Compound; Space group; Method; Result
GaInPd₂; No. 63; HSEsol; "unit cell volume 249.9 Å³; number of formula units Z 4"
Li2ScInO4; I-4m2; DFT-PBEsol; unit-cell volume (16 atoms) 167.5 Å³
AlB2; P6/mmm; MACE-MPA-0 (machine-learned potential); volume of the conventional unit cell (Z = 1) 25.19 Å³
Al₂BaO₆Ti; No. 123; DFT-PBE; "unit-cell volume 106.2 Å³; number of formula units Z 1"
CeO₄Sn; No. 141; DFT-PBE; "unit cell volume 371.7 Å³; number of atoms in the cell 24; volume per atom 15.49 Å³"
KLiO; No. 64; DFT-HSE06; unit cell volume (24 atoms) 353.5 Å³
Na; Im-3m; DFT-PBE; cell volume (2 atoms) 72.92 Å³
As₄PdSr₃; No. 71; MACE-MPA-0 (machine-learned potential); unit cell volume (Z = 2) 438.9 Å³